DFT results

Compound & Symmetry & Method & Result \\
\hline
AgAu6Zn2 & P-62m & r²SCAN & 4d orbital population per Ag atom (occupied states) 9.8; centre of gravity of the occupied Ag 4d states with respect to the Fermi energy -4.73 eV; 5d orbital population per Au atom (occupied states) 9.8; centre of gravity of the occupied Au 5d states with respect to the Fermi energy -4.57 eV; 3d orbital population per Zn atom (occupied states) 10; centre of gravity of the occupied Zn 3d states with respect to the Fermi energy -7.77 eV \\
Sr2AlO4 & I4/mmm & r²SCAN & 3p orbital population per Al atom (occupied states) 0.6; centre of gravity of the occupied Al 3p states with respect to the Fermi energy -3.52 eV; 2p orbital population per O atom (occupied states) 5.2; centre of gravity of the occupied O 2p states with respect to the Fermi energy -1.82 eV \\
ordered Mg0.2Zn0.8Se & P3m1 & r²SCAN & 3d orbital population per Zn atom (occupied states) 10; mean energy of the filled zinc 3d states measured from the valence band edge -6.33 eV; 4p orbital population per Se atom (occupied states) 5.2; mean energy of the filled selenium 4p states measured from the valence band edge -2.31 eV \\
Hf3Zr2Pt3 & P63/mcm & r²SCAN & 5d orbital population per Hf atom (occupied states) 2.9; centre of gravity of the occupied Hf 5d states with respect to the Fermi energy -2.35 eV; 4d orbital population per Zr atom (occupied states) 3.2; centre of gravity of the occupied Zr 4d states with respect to the Fermi energy -2.23 eV; 5d orbital population per Pt atom (occupied states) 8.8; centre of gravity of the occupied Pt 5d states with respect to the Fermi energy -4.18 eV \\
Cu3Ta8S24 & Pm & r²SCAN & 3d orbital population per Cu atom (occupied states) 9.6; centre of gravity of the occupied Cu 3d states with respect to the Fermi energy -3.20 eV; 5d orbital population per Ta atom (occupied states) 3.7; 3p orbital population per S atom (occupied states) 4.4; centre of gravity of the occupied S 3p states with respect to the Fermi energy -4.34 eV \\
Pd6Au5Sb & Immm & r²SCAN & 5p orbital population per Sb atom (occupied states) 3.1; centre of gravity of the occupied Sb 5p states with respect to the Fermi energy -4.91 eV \\
NaBa3Y3Si6O20 & Ama2 & r²SCAN & 5p orbital population per Ba atom (occupied states) 5.9; mean energy of the filled barium 5p states measured from the valence band edge -9.96 eV; 4d orbital population per Y atom (occupied states) 1.1; mean energy of the filled yttrium 4d states measured from the valence band edge -2.38 eV; 3p orbital population per Si atom (occupied states) 0.9; mean energy of the filled silicon 3p states measured from the valence band edge -3.75 eV \\
NaCdSe & P-1 & r2SCAN+rVV10 & 4d orbital population per Cd atom (occupied states) 10; mean energy of the filled cadmium 4d states measured from the valence band edge -8.50 eV; 4p orbital population per Se atom (occupied states) 5.3; mean energy of the filled selenium 4p states measured from the valence band edge -2.46 eV \\